First-principles data

compound & symmetry & case & method & plasma energy from the DMFT conductivity integrated up to 0.5 eV [eV] \\
\hline
Sn$_{5}$GaMn$_{6}$Zr & P$\bar{6}$m2, hexagonal & j: 0.55, double counting: fixed, bands: r2scan, kelvin: 600, wavelength: 5000 & r2SCAN+DMFT at 600 K with J = 0.55 eV and a fixed double counting, paramagnetic, from the conductivity under 0.5 eV & 3.37 \\